Formula	Space group	Method	Remark	Result
Na2ZnCl4 (sodium tetrachlorozincate)	Cmmm, orthorhombic	WC	-	cell volume V (Z = 2) 333.0 Å³
Cu2GaAlO4	P2/m, monoclinic	GGA-PBEsol	-	unit cell volume 83.50 Å³; number of atoms in the cell 8; volume per atom 10.44 Å³
Sr2HfO4	Pbam	r²SCAN+D3(BJ)-ATM	-	unit cell volume (14 atoms) 206.2 Å³; volume per atom 14.73 Å³
Cd4S3Te	Cm, monoclinic	LDA	-	volume of the conventional unit cell 423.9 Å³; number of formula units Z 2
GaIn6N2As5	R3m, rhombohedral	GFN1-xTB (tight binding)	-	volume of the conventional unit cell (hexagonal axes, 42 atoms) 981.1 Å³; volume per atom 23.36 Å³
KTlSc4Te8	C2/m, monoclinic	GGA-PBEsol	-	volume of the conventional unit cell (Z = 2) 930.2 Å³
Ca4H5(NH)(NH2)	C2/m, monoclinic	r²SCAN	-	unit-cell volume 654.1 Å³; number of formula units Z 4
Sr2CoPO6	Fm-3m	MACE-MPA-0 (machine-learned potential)	-	unit cell volume 443.5 Å³; number of formula units Z 4
Nb4RhPt3	P4/mmm, tetragonal	GGA-PBEsol	-	unit cell volume 125.8 Å³; number of atoms in the cell 8
MgZnIn4Ge2P8	P-42m	r²SCAN	-	unit cell volume (16 atoms) 373.1 Å³
Ba3GeS4	Pm-3m, cubic	GGA-PBEsol	-	cell volume V 237.3 Å³; number of atoms in the cell 8
Ca3PtNi6B2	R-3m	GGA-PBE	-	volume of the unit cell (hexagonal axes, Z = 3) 498.6 Å³
ZrSnO4	P2_1/c, monoclinic	GGA-PBEsol	doubtful: two programs disagree under PBEsol	cell volume V 150.1 Å³; number of atoms in the cell 12; volume per atom 12.51 Å³
Au3Ag2In	P-6m2, hexagonal	r²SCAN	-	unit cell volume (6 atoms) 110.1 Å³
LiFe3AlSi3N8	P-4, tetragonal	r²SCAN	-	unit cell volume 163.0 Å³; number of formula units Z 1
InMoTe2Br	Pca2_1, orthorhombic	r²SCAN+rVV10	-	conventional cell volume (Z = 4) 575.8 Å³
Ir2WTe6	P2_1/m, monoclinic	r²SCAN+rVV10	-	volume of the unit cell (18 atoms) 452.9 Å³; volume per atom 25.16 Å³
Ca2Mg5Pd3	P4/mbm, tetragonal	r²SCAN	-	volume of the conventional unit cell 424.0 Å³; number of atoms in the cell 20
CsBe2VF8	R-3	r²SCAN+U	-	volume of the conventional unit cell (hexagonal axes, 36 atoms) 535.7 Å³; volume per atom 14.88 Å³
BaPaWN4	P4/nmm, tetragonal	r²SCAN+rVV10	-	cell volume V (14 atoms) 205.8 Å³; volume per atom 14.70 Å³
MoTaAlC	P6_3mc, hexagonal	PET-OMat-S (machine-learned potential)	-	volume of the conventional unit cell (Z = 2) 112.4 Å³
MoNi5Be2	I4/mmm, tetragonal	r²SCAN	-	unit cell volume (16 atoms) 162.6 Å³
C4H8GeO8	P2_1/c, monoclinic	r²SCAN+rVV10	-	volume of the unit cell (42 atoms) 359.1 Å³
CaZn2As2	P-3m1	rev-vdW-DF2	-	volume of the conventional unit cell 104.1 Å³; number of atoms in the cell 5; volume per atom 20.82 Å³